Computed values

Ge–Si–Te–Se glass (46 at.% Ge, 15 at.% Si, 5 at.% Te and 34 at.% Se) by r2SCAN+rVV10 (remark: a learned potential made the glass) => harmonic heat capacity (100 K) 0.219 J/(g K), harmonic heat capacity (150 K) 0.270 J/(g K), harmonic heat capacity (200 K) 0.299 J/(g K), harmonic heat capacity (250 K) 0.315 J/(g K), harmonic heat capacity (300 K) 0.325 J/(g K), harmonic heat capacity (400 K) 0.336 J/(g K)